## sodium manganese selenide (Na2MnSe2) in Ibam, start: HSE06
spin-polarised G0W0@HSE06 (with r2SCAN+U's spin-orbit coupling added) results
HSE06+G0W0 band gap with spin-orbit coupling: 3.80 eV
conduction band edge spin splitting (HSE06+G0W0 with SOC): 0.00 eV
onset of unoccupied d states measured from EC (G0W0+SOC, HSE06 starting point): 1.02 eV